SrCaCuP2 (Cmc21)
functional: r²SCAN
volume of the unit cell (Z = 4): 452.8 Å³

PbGe2SiTe5 (Cm)
functional: PBE
volume of the unit cell: 593.6 Å³
number of atoms in the cell: 18

Sc₂SnSb (Cmcm)
functional: r²SCAN
volume of the unit cell: 394.7 Å³
number of formula units Z: 4

Rh₂BeP₂ (P4₂/nmc)
functional: r²SCAN
volume of the unit cell: 149.2 Å³
number of atoms in the cell: 10

MnSi₂O₅ (C2/c)
functional: r²SCAN+U
volume of the unit cell: 311.0 Å³
number of formula units Z: 4

BaCaLiMgZn₂ (Pm)
functional: PBE
volume of the unit cell (Z = 2): 312.2 Å³

Co2Pt2SiGe (P-6m2)
functional: PBEsol
volume of the unit cell: 78.00 Å³
number of formula units Z: 1

Sr₇AgCu₂₄O₃₂ (Cmmm)
functional: r²SCAN+U
volume of the unit cell (Z = 2): 1691 Å³
volume per atom: 13.21 Å³

AgCu₅Sn₂ (Pm)
functional: SevenNet-0 (machine-learned potential)
volume of the unit cell (8 atoms): 122.6 Å³

orthorhombic SiS₂
functional: B3LYP
remark: it relaxed far from the starting structure
volume of the unit cell: 909.8 Å³
number of formula units Z: 4

CdZn₂TeO₆ (R3)
functional: r²SCAN
volume of the unit cell (hexagonal axes, Z = 3): 338.4 Å³

Cs₃Co₄O₁₂ (P6̄m2)
functional: r²SCAN
volume of the unit cell (19 atoms): 331.4 Å³

NaLiMg₂Pd₂H₆ (P3̄m1)
functional: PBE
volume of the unit cell (12 atoms): 141.8 Å³

MnNi₄ (Cmmm)
functional: r²SCAN
volume of the unit cell (20 atoms): 220.6 Å³

RhBi (P4/nmm)
functional: optB86b-vdW
volume of the unit cell: 100.4 Å³
number of atoms in the cell: 4
volume per atom: 25.11 Å³

Cd₂Zn₂Se₃Te (C2)
functional: HSE06
volume of the unit cell: 437.0 Å³
number of atoms in the cell: 16

KInO₂ (P6₃/mmc)
functional: LDA
volume of the unit cell: 110.4 Å³
number of formula units Z: 2

ZrScRh₁₀ (C2/m)
functional: LDA
volume of the unit cell (Z = 2): 339.0 Å³

MgV₂O₄ (P2₁/c)
functional: r²SCAN+U
volume of the unit cell: 143.6 Å³
number of atoms in the cell: 14

Ge₂BiSbTe₅ (Cm)
functional: r²SCAN
volume of the unit cell: 588.9 Å³
number of formula units Z: 2
volume per atom: 32.72 Å³

Re₂MoO₉ (P4/mmm)
functional: PET-MAD-S 1.6 (machine-learned potential)
volume of the unit cell (12 atoms): 159.5 Å³
volume per atom: 13.29 Å³

FePTe (P21/c)
functional: PBEsol
volume of the unit cell (Z = 4): 192.9 Å³

Tl₂SnS₃ (C2/m)
functional: r²SCAN+rVV10
volume of the unit cell (24 atoms): 651.1 Å³

Sr₂B₅O₉(OH)·H₂O (P1)
functional: r²SCAN
volume of the unit cell (Z = 2): 419.6 Å³